Ba1 Mg1 O2 [P3121], holes; HSE06 with spin–orbit coupling (remark: The holes are so heavy that they may hop rather than move in bands, which the calculation assumes); highest power factor over relaxation time (300 K): 9.7 ×10¹⁰ W/(m K² s); highest power factor over relaxation time (600 K): 11 ×10¹⁰ W/(m K² s); highest power factor over relaxation time (900 K): 12 ×10¹⁰ W/(m K² s)
ordered GeSe0.875S0.125 [P-1], mobile electrons; r2SCAN with spin–orbit coupling (remark: The undoped crystal's own electrons and holes change the coefficient by 10 μV/K or more up to 10¹⁸ per cm³ at 900 K, and the second set's often at heavier doping and lower temperature too. Those values hang on the gap, and on giving electrons and holes the same relaxation time. r2SCAN usually makes a gap too narrow. HSE06 gives these bands a gap of 1.39 eV); highest power factor over relaxation time (300 K): 23 ×10¹⁰ W/(m K² s); highest power factor over relaxation time (600 K): 45 ×10¹⁰ W/(m K² s); highest power factor over relaxation time (900 K): 60 ×10¹⁰ W/(m K² s)
ordered Mg0.5Cd0.5S [P-4m2], mobile electrons; r2SCAN with spin–orbit coupling; highest power factor over relaxation time (300 K): 2.0 ×10¹⁰ W/(m K² s); highest power factor over relaxation time (600 K): 5.4 ×10¹⁰ W/(m K² s); highest power factor over relaxation time (900 K): 9.7 ×10¹⁰ W/(m K² s)
As2 O8 Sr1 Ti1 [C2/m], holes; r2SCAN with spin–orbit coupling; highest power factor over relaxation time (300 K): 14 ×10¹⁰ W/(m K² s); highest power factor over relaxation time (600 K): 24 ×10¹⁰ W/(m K² s); highest power factor over relaxation time (900 K): 32 ×10¹⁰ W/(m K² s)
Ba2 Ca1 S4 Sn1 [P2/m], mobile electrons; HSE06 with spin–orbit coupling; highest power factor over relaxation time (300 K): 10 ×10¹⁰ W/(m K² s); highest power factor over relaxation time (600 K): 30 ×10¹⁰ W/(m K² s); highest power factor over relaxation time (900 K): 55 ×10¹⁰ W/(m K² s)
Ga1 O4 V1 [Cmcm], holes; HSE06 with spin–orbit coupling; highest power factor over relaxation time (with a coefficient of at least 100 microvolt per K, 300 K): 6.3 ×10¹⁰ W/(m K² s)
Mg14CdZnO16 [Pmmm], holes; HSE06 with spin–orbit coupling; highest power factor over relaxation time (300 K): 7.0 ×10¹⁰ W/(m K² s); highest power factor over relaxation time (600 K): 13 ×10¹⁰ W/(m K² s); highest power factor over relaxation time (900 K): 19 ×10¹⁰ W/(m K² s)
As1 Ba1 Mg1 P1 Sr1 [Cmc21], mobile electrons; HSE06 with spin–orbit coupling; highest power factor over relaxation time (300 K): 4.7 ×10¹⁰ W/(m K² s); highest power factor over relaxation time (600 K): 16 ×10¹⁰ W/(m K² s); highest power factor over relaxation time (900 K): 31 ×10¹⁰ W/(m K² s)
Na5 O10 P3 [C2/c], mobile electrons; r2SCAN with spin–orbit coupling; highest power factor over relaxation time (300 K): 3.0 ×10¹⁰ W/(m K² s); highest power factor over relaxation time (600 K): 8.4 ×10¹⁰ W/(m K² s); highest power factor over relaxation time (900 K): 14 ×10¹⁰ W/(m K² s)
As1 Ca1 N1 Sr2 [Imma], holes; r2SCAN with spin–orbit coupling (remark: The undoped crystal's own electrons and holes change the coefficient by 10 μV/K or more up to 10¹⁸ per cm³ at 900 K, and the second set's often at heavier doping and lower temperature too. Those values hang on the gap, and on giving electrons and holes the same relaxation time. r2SCAN usually makes a gap too narrow. HSE06 gives these bands a gap of 1.09 eV); highest power factor over relaxation time (300 K): 8.3 ×10¹⁰ W/(m K² s); highest power factor over relaxation time (600 K): 29 ×10¹⁰ W/(m K² s); highest power factor over relaxation time (900 K): 51 ×10¹⁰ W/(m K² s)
B2 C1 S1 [I-42d], holes; r2SCAN with spin–orbit coupling; highest power factor over relaxation time (300 K): 8.4 ×10¹⁰ W/(m K² s); highest power factor over relaxation time (600 K): 28 ×10¹⁰ W/(m K² s); highest power factor over relaxation time (900 K): 58 ×10¹⁰ W/(m K² s)
Ag3 P1 Te4 [Pmn21], holes; r2SCAN with spin–orbit coupling (remark: The undoped crystal's own electrons and holes change the coefficient by 10 μV/K or more up to 10¹⁸ per cm³ at 300 K, up to 10¹⁹ at 600 K and up to 10²⁰ at 900 K, and the second set's often at heavier doping and lower temperature too. Those values hang on the gap, and on giving electrons and holes the same relaxation time. r2SCAN usually makes a gap too narrow. HSE06 gives these bands a gap of 0.52 eV); highest power factor over relaxation time (600 K): 17 ×10¹⁰ W/(m K² s); highest power factor over relaxation time (900 K): 26 ×10¹⁰ W/(m K² s)